Computed values

r2SCAN+rVV10 gives rhombohedral Ba4ZrSe6 [R-3c] (at 600 K) a median mean free path of heat carriers of 9.7 nm, a median vg of heat-carrying phonons of 1.9 km/s and a median lifetime of heat-carrying phonons of 4.3 ps.